First-principles data

r²SCAN+rVV10 predicts that NaAl2GeAs (P3m1) has a unit cell volume (Z = 1) of 107.6 Å³ and a volume per atom of 21.51 Å³.